DFT results

## SnHf₂GeO₈ (Pm, #6)
PBE results
cell volume: 140.4 Å³
number of atoms in the cell: 12
volume per atom: 11.70 Å³

## Ga₂Lu₄O (I4/mmm, #139)
r2SCAN results
cell volume: 295.7 Å³
number of atoms in the cell: 14

## MoTaAs₂ (P3̄m1, #164)
r2SCAN results
cell volume (Z = 1): 66.88 Å³

## RbI₂ (C2/m, #12)
vdW-DF2 results
cell volume: 624.2 Å³
number of formula units Z: 4

## fluorite zirconia
PBE results
cell volume: 133.7 Å³
number of atoms in the cell: 12

## C₁₀H₈N₂O₂ (Pc, #7)
r²SCAN+rVV10 results
cell volume (44 atoms): 394.2 Å³

## BiKSTe (R3m, #160)
HSE06 results
cell volume (hexagonal axes, Z = 3): 382.4 Å³
volume per atom: 31.87 Å³

## AlAuCl₄ (R3̄m, #166)
LDA results
cell volume (hexagonal axes): 354.7 Å³
number of formula units Z: 3

## PtAl₃ (Pm3̄m, #221)
MACE-MPA-0 (machine-learned potential) results
cell volume: 59.01 Å³
number of formula units Z: 1

## Sc₂C₃N₆ (R3̄c, #167)
PET-OMAD-S (machine-learned potential) results
cell volume (hexagonal axes, Z = 6): 883.4 Å³

## Y4Sb2S3 (P-6m2)
PBEsol results
cell volume: 238.8 Å³
number of formula units Z: 1

## WScAcO₆ (P312, #149)
r²SCAN+D3(BJ) results
cell volume: 129.5 Å³
number of atoms in the cell: 9

## SnPb₄S₅ (R3̄m, #166)
r2SCAN results
cell volume (hexagonal axes, Z = 3): 787.0 Å³

## VTe2 (P-3m1)
rVV10 results
cell volume (3 atoms): 79.72 Å³

## Al₃NiWNb (R3m, #160)
PBEsol results
cell volume (hexagonal axes): 252.8 Å³
number of atoms in the cell: 18

## FeCoGa (P63/mmc)
PBE results
cell volume (Z = 2): 72.90 Å³
volume per atom: 12.15 Å³

## RbAuSe (Cmcm)
MACE-MPA-0 (machine-learned potential) results
cell volume (12 atoms): 418.5 Å³

## SnBa₄S₅ (I4/m, #87)
PBEsol results
cell volume: 608.9 Å³
number of atoms in the cell: 20
volume per atom: 30.45 Å³

## Pt₂ThSi₂ (I4/mmm, #139)
r2SCAN results
cell volume: 179.6 Å³
number of atoms in the cell: 10

## RuBa₃P₃ (P4/nmm, #129)
r2SCAN results
cell volume: 439.6 Å³
number of atoms in the cell: 14

## Ta₇Te₂₄I₁₀ (P1̄, #2)
r²SCAN+rVV10 results
cell volume: 1386 Å³
number of atoms in the cell: 41

## Au₂CaSi₂ (I4/mmm, #139)
r2SCAN results
cell volume (Z = 2): 188.7 Å³
volume per atom: 18.87 Å³

## Nb₅ScMg₅SiO₂₁ (P1, #1)
r²SCANh results
cell volume: 410.5 Å³
number of formula units Z: 1

## Al₂AsP (P4̄m2, #115)
MS2 results
cell volume: 86.80 Å³
number of formula units Z: 1

## In₈Te₂Se₃S₃ (P3m1, #156)
PET-MAD-S 1.6+D3(BJ) (machine-learned potential) results
cell volume: 474.2 Å³
number of atoms in the cell: 16

## SnNbBa₂O₆ (P4/mmm, #123)
PBEsol results
cell volume: 145.6 Å³
number of atoms in the cell: 10

## AlAgCs₂Cl₆ (Fm3̄m, #225)
PET-OMAD-S (machine-learned potential) results
cell volume: 1030 Å³
number of formula units Z: 4
volume per atom: 25.76 Å³

## NiMo (P4/mmm)
revPBE results
cell volume: 26.79 Å³
number of formula units Z: 1
volume per atom: 13.40 Å³

## PbTiBa₂O₆ (P4/mmm, #123)
PBEsol results
cell volume (Z = 1): 140.7 Å³
volume per atom: 14.07 Å³

## CaNb4O11 (P6322)
r2SCAN results
cell volume (Z = 2): 413.4 Å³
volume per atom: 12.92 Å³

## Ga₂La₄N (I4/mmm, #139)
r2SCAN results
cell volume: 394.1 Å³
number of atoms in the cell: 14

## CdTi₃C (Pm3̄m, #221)
LDA results
cell volume (5 atoms): 71.81 Å³